First-principles data

According to HSE06 with spin–orbit coupling, the interface of GaAs with In0.25Al0.75As0.25P0.75, strained to GaAs (001) has a valence band offset E_v(GaAs) − E_v(In0.25Al0.75As0.25P0.75) of 0.696 eV, a theoretical bandgap of GaAs of 1.304 eV and a theoretical bandgap of In0.25Al0.75As0.25P0.75 of 1.998 eV.
At the r2SCAN+U level, TlCoF5 [No. 15] shows a rigidity modulus of 25 GPa and a Young modulus of 68 GPa.
At the PET-MAD-S 1.6 (machine-learned potential) level, TiV2Ru [No. 216] (at a pressure of 3 GPa) shows a min. optical phonon freq. at Γ (imag. as negative) of 220.8 cm-1.
According to SevenNet-0+D3(BJ) (machine-learned potential), BaCdSe2O6 [No. 148] (lattice parameters set to BaSrSe2O6 values) has a min. optical phonon freq. at Γ (imag. as negative) of 52.06 cm-1.
At the r2SCAN+rVV10 shifted to the HSE06 gap level, C22H14Cl2F4N6O2Zn [No. 5] shows a refractive index (589 nm, 11° from c) of 1.75, a refractive index n_b at 589 nm of 1.87 and an index of refraction at 20° to the a-axis for a wavelength of 589 nm of 2.00.
At the r2SCAN level, CoSn [No. 12] shows an enthalpy of formation of 0.09 eV/atom. Experimentally, CoSn (P6/mmm) has a formation enthalpy of -7 kcal/mol (298 K).
According to HSE03, HfTiMnPt [No. 99] has a min. optical phonon freq. at Γ (imag. as negative) of 118.7 cm-1.
At the r2SCAN+rVV10 level, SrCa2SnBr8 [No. 10] shows a Ca–Br nearest-neighbor distance of 2.89 angstrom, a Sn–Br nearest-neighbor distance of 2.96 angstrom and a Sr–Br nearest-neighbor distance of 3.02 angstrom.